Simulation summary

ordered In0.25Ga0.25Al0.5P in R3m by rSCAN => unit cell volume (hexagonal axes) 519.1 Å³, number of atoms in the cell 24
TiNb4Rh5 in P4/mmm by r2SCAN => unit cell volume 154.5 Å³, number of atoms in the cell 10